r²SCAN+rVV10 and r²SCAN gives Sr4BiPO in I4mm (remark: signs depend on the cell's orientation) a piezoelectric stress coefficient (e15) of -0.09 C/m², a piezoelectric stress coefficient (e31) of -0.08 C/m² and a piezoelectric stress coefficient (e33) of 0.49 C/m². r²SCAN gives BaPd(IO₃)₄ in P1 (remark: signs depend on the cell's orientation) a piezoelectric stress coefficient (e31) of 0.19 C/m², a piezoelectric stress coefficient (e32) of 0.21 C/m², a piezoelectric stress coefficient (e33) of 1.40 C/m², a piezoelectric stress coefficient (e34) of -0.45 C/m², a piezoelectric stress coefficient (e35) of -0.48 C/m² and a piezoelectric stress coefficient (e36) of 0.02 C/m². r²SCAN gives GeSiON2 in P21 (remark: signs depend on the cell's orientation) a piezoelectric stress coefficient (e34) of -0.15 C/m² and a piezoelectric stress coefficient (e36) of 0.05 C/m². r²SCAN gives Ga₃AsS₃ in Cm (remark: signs depend on the cell's orientation) a piezoelectric stress coefficient (e31) of 0.02 C/m², a piezoelectric stress coefficient (e32) of 0.15 C/m², a piezoelectric stress coefficient (e33) of -0.03 C/m² and a piezoelectric stress coefficient (e35) of -0.02 C/m².